According to r2SCAN+rVV10, HgAs2S4 (C2/m) has a theoretical band gap of 1.4 eV.